Computed values

We ran LDA on monoclinic BaSr2Cd2O5 in C2/m, No. 12 and found that its unit cell volume (20 atoms) is 305.7 Å³.
When Bi3CuO6 in P21 is calculated with r2SCAN+U, the unit cell volume (20 atoms) is 303.2 Å³ and the volume per atom is 15.16 Å³.
We ran PBEsol on cubic VS2 (vanadium(IV) sulfide) in Pa-3, No. 205 and found that its unit cell volume is 191.1 Å³, its number of atoms in the cell is 12 and its volume per atom is 15.92 Å³.
We ran r2SCAN on orthorhombic BaClBr in Pnma, No. 62 and found that its unit cell volume (Z = 4) is 404.9 Å³.
We ran r2SCAN+rVV10 on monoclinic CsUOSe2 in P21/m, No. 11 and found that its unit cell volume is 311.9 Å³ and its number of atoms in the cell is 10.
We ran r2SCAN on Rb4Fe16GeAsTe14 in Cm and found that its unit cell volume is 1907 Å³ and its number of formula units Z is 2.
When Cr4In in I4/m is calculated with PET-OMat-S (machine-learned potential) (remark: not the ground state), the unit cell volume is 132.6 Å³ and the number of formula units Z is 2.
We ran SevenNet-0 (machine-learned potential) on monoclinic V2Pd5 in C2/c, No. 15 and found that its unit cell volume is 411.7 Å³ and its number of formula units Z is 4.
We ran HSE03 on orthorhombic Al2Ga2As3Sb in Amm2, No. 38 and found that its unit cell volume is 391.5 Å³ and its number of atoms in the cell is 16.
When tetragonal LaYInGa in P4mm, No. 99 is calculated with MACE-MPA-0 (machine-learned potential), the unit cell volume (Z = 1) is 107.6 Å³.
We ran r2SCANh on triclinic Mg15SnTa8N24 in P1, No. 1 and found that its unit cell volume (Z = 1) is 642.2 Å³ and its volume per atom is 13.38 Å³.
When triclinic KVMoCl6 in P1, No. 1 is calculated with r2SCAN+U+rVV10, the unit cell volume is 244.9 Å³ and the number of atoms in the cell is 9.
When Sr2GaPN4 in P4mm is calculated with PBEsol, the unit cell volume is 105.3 Å³, the number of formula units Z is 1 and the volume per atom is 13.16 Å³.
We ran LDA on MnCoTiSi2 in I-4m2 and found that its unit cell volume (Z = 2) is 125.6 Å³.
When sphalerite-type cadmium(II) selenide is calculated with bond-order (force field), the unit cell volume (8 atoms) is 220.8 Å³.
We ran r2SCAN on rhombohedral Ga8P7As in R3m, No. 160 and found that its unit cell volume (hexagonal axes, 48 atoms) is 986.3 Å³.